Simulation summary

According to r²SCAN+U+rVV10, CsCuCl2F (I4/mmm) has an average QTAIM atomic volume of Cs of 34.2 Å^3, an average QTAIM atomic volume of Cu of 11.5 Å^3, an average QTAIM atomic volume of Cl of 26.5 Å^3 and an average QTAIM atomic volume of F of 17.3 Å^3.

At the HSE06 level, monoclinic RhPoBr (C2/m) shows a calculated 1L band gap of 2.07 eV.

According to r²SCAN+U, tetragonal BiFeO3 has an electron effective mass of 0.38 m0.

According to HSE06 with spin–orbit coupling, free holes in orthorhombic SiO2 (Cmc21) (remark: The holes are so heavy that they may hop rather than move in bands, which the calculation assumes) has an absolute Seebeck coefficient S(T = 300 K) at doping level N = 1e+18 cm⁻³ of 703 uV/K, an absolute Seebeck coefficient S(T = 300 K) at doping level N = 1e+19 cm⁻³ of 504 uV/K, an absolute Seebeck coefficient S(T = 300 K) at doping level N = 1e+20 cm⁻³ of 308 uV/K and an absolute Seebeck coefficient S(T = 300 K) at doping level N = 1e+21 cm⁻³ of 124 uV/K.